formula, symmetry, functional, remark, enthalpy of formation [eV per atom]
Ba₂SrSeO₆, Fm-3m, r²SCAN, -, -2.32
Co₅Zn₂GaB₂, P4/mbm, r²SCAN, -, -0.11
BaLaNiBiO₆, Cm, PBEsol, -, -2.02
Ba₄FeTa₁₀O₃₀, Imm2, r²SCAN+U, -, -3.27
AgInGeSe₄, I-4, r²SCAN+rVV10, -, -0.43
WPt8, I4/mmm, r²SCAN, -, -0.21
ScNb₃C₄, C2/m, r²SCAN, -, -0.73
Sc₂PdAg, Fm-3m, optB86b-vdW, doubtful: it includes the strain energy of another functional's geometry, -0.59
SrGdF₅, C2/c, r²SCAN, -, -4.33
Ca₂Y₂Bi₃, R-3m, r²SCAN+rVV10, -, -0.91
Sc₂Zr₃O₄N₂I₄, P-3m1, r²SCAN+rVV10, -, -2.49
HoCo3B2, P6/mmm, r²SCAN, -, -0.44
Ti₂PdIn, P4/mmm, r²SCAN, doubtful: it includes the strain energy of another functional's geometry, -0.37
MnRh4Ga3, R-3m, r²SCAN, -, -0.74
Hf₂Au, I4/mmm, "BEEF-vdW, with its ensemble's spread", -, -0.40
praseodymium tetraboride, P4/mbm, r²SCAN, -, -0.60